First-principles data

Calculations on Cd1 Cl1 N1 Zn1 (P3m1) with r2SCAN yield a cell volume (Z = 1) of 79.40 Å³. Calculations on Cd1 Cu2 (P63/mmc) with PBEsol yield a cell volume (24 atoms) of 339.1 Å³. Calculations on WI4Br2 (C2/m) with rev-vdW-DF2 yield a cell volume (14 atoms) of 472.4 Å³. Calculations on Cd3 F1 I2 P1 (Pm) with HSE06 yield a cell volume (Z = 1) of 232.1 Å³ and a volume per atom of 33.16 Å³. Calculations on Al6 Cu5 Rh1 (Pmmm) with MACE-MPA-0 (machine-learned potential) yield a cell volume (12 atoms) of 158.6 Å³. With HSE06, we obtain for cubic VO a cell volume of 78.80 Å³ and a number of atoms in the cell of 8. With r²SCAN+U, we obtain for Co2 O8 Sr1 V2 (I41/acd) a cell volume (Z = 8) of 1269 Å³ and a volume per atom of 12.20 Å³. Calculations on Hf1 Sb4 Sr2 Zr1 (P2/m) with PBEsol yield a cell volume of 232.1 Å³ and a number of atoms in the cell of 8. With HSE06, we obtain for Ag1 Ti1 Zn1 (P-6m2) a cell volume of 48.29 Å³, a number of formula units Z of 1 and a volume per atom of 16.10 Å³. Calculations on Ca1 Ge2 (I4/mmm) with MACE-MPA-0 (machine-learned potential) yield a cell volume (Z = 2) of 150.2 Å³. Calculations on Ag1 In5 La1 (P4/mmm) with SevenNet-l3i5 (machine-learned potential) yield a cell volume of 184.3 Å³ and a number of atoms in the cell of 7. Calculations on AlSnTaO6 (P312) with r²SCAN+rVV10 yield a cell volume (Z = 1) of 94.59 Å³ and a volume per atom of 10.51 Å³. With rev-vdW-DF2, we obtain for Al1 Ge2 Sb1 Te5 (P3m1) a cell volume of 256.5 Å³ and a number of atoms in the cell of 9. Calculations on Al1 Nb1 O4 (Cmmm) with PBE yield a cell volume of 127.0 Å³, a number of formula units Z of 2 and a volume per atom of 10.58 Å³. With r²SCAN+rVV10, we obtain for Br6 Cd1 Mg2 (P-31m) a cell volume (9 atoms) of 245.7 Å³. Calculations on K2PtCl4 (P4/mmm) with MS-B86bl yield a cell volume (Z = 1) of 230.7 Å³. Calculations on Al1 Ga1 Sb2 (P-4m2) with PBE yield a cell volume of 120.5 Å³ and a number of atoms in the cell of 4. Calculations on B3 Be3 F4 Na1 O9 Sr3 (R3m) with HSEsol yield a cell volume (hexagonal axes) of 782.5 Å³ and a number of formula units Z of 3. Calculations on Mo2 Ru3 (I4/mmm) with PET-OMat-S (machine-learned potential) yield a cell volume of 150.1 Å³ and a number of atoms in the cell of 10. With r2SCAN, we obtain for In1 Li2 Na1 Rb4 Te4 (I-42m) a cell volume of 884.3 Å³, a number of formula units Z of 2 and a volume per atom of 36.85 Å³. With PBE, we obtain for diamond (C) a cell volume of 45.58 Å³ and a number of atoms in the cell of 8. Calculations on Ag1 In1 P4 S6 (P3) with r2SCAN yield a cell volume (Z = 2) of 630.0 Å³. Calculations on Co6 Ni1 Ti5 (Immm) with EAM (force field) (remark: doubtful: it relaxed to a cell whose proportions differ from the given one's by over 8%) yield a cell volume (24 atoms) of 328.0 Å³ and a volume per atom of 13.67 Å³. With r²SCAN+rVV10, we obtain for HgBiSb (C2/m) a cell volume of 363.1 Å³, a number of formula units Z of 4 and a volume per atom of 30.26 Å³. With HSEsol, we obtain for ZrSi2-type HfSi2 a cell volume of 190.3 Å³, a number of formula units Z of 4 and a volume per atom of 15.86 Å³. Calculations on Bi1 Cs2 F6 Ga1 (C2/m) with r2SCAN yield a cell volume of 901.6 Å³ and a number of atoms in the cell of 40. With MACE-MPA-0 (machine-learned potential), we obtain for Au1 Cu2 Hf3 Zn3 (P-62m) (remark: doubtful: it relaxed to a cell whose proportions differ from the given one's by over 8%) a cell volume (9 atoms) of 150.9 Å³ and a volume per atom of 16.77 Å³. Calculations on F4 Ga1 In1 (Cmcm) with r2SCAN yield a cell volume (24 atoms) of 378.5 Å³. Calculations on Al1 Ga1 S2 Se1 (Cm) with rVV10 yield a cell volume (10 atoms) of 233.2 Å³. Calculations on HgCd4Te5 (I-4) with PET-OMat-S (machine-learned potential) yield a cell volume of 730.0 Å³ and a number of atoms in the cell of 20. Calculations on B2PSb (Pmc21) with PBEsol yield a cell volume of 115.0 Å³, a number of atoms in the cell of 8 and a volume per atom of 14.38 Å³. Calculations on GeSiO4 (I41md) with LDA yield a cell volume (24 atoms) of 202.8 Å³.